Simulation summary

| compound | space group | theory | hull distance [meV atom⁻¹] | E_coh per atom [eV/atom] | ρ [g/cc] |
|---|---|---|---|---|---|
| Ca3La2N4 (calcium lanthanum nitride) | C2/m | r²SCAN | 78 | 4.83 | 4.43 |